{"formula": "LiHfF5", "sg": "C2/c", "xc": "r²SCAN shifted to the HSE06 gap", "long-wavelength limit of the optical refractive index n∞": 1.42, "ε∞": 2.02, "real refractive index (589 nm)": 1.43, "birefringence Δn at long wavelengths": 0.035, "double refraction for 589 nm light": 0.037, "Abbe number Vd": 89}
{"formula": "Tl2HgSiF6", "sg": "C2/m", "xc": "r²SCAN shifted to the HSE06 gap", "long-wavelength limit of the optical refractive index n∞": 1.89, "ε∞": 3.56, "real refractive index (589 nm)": 1.96, "birefringence Δn at long wavelengths": 0.147, "double refraction for 589 nm light": 0.198, "Abbe number Vd": 16}